compound; space group; case; theory; Fermi-level renormalisation factor Z from single-shot GW on r²SCAN; G0W0 band narrowing at the Fermi level (r2SCAN starting point) [%]; G0W0 occupied bandwidth (r2SCAN starting point) [eV]
TlMo6O17; P-3m1; start: r²SCAN; G₀W₀@r2SCAN; 0.64; -13; 0.95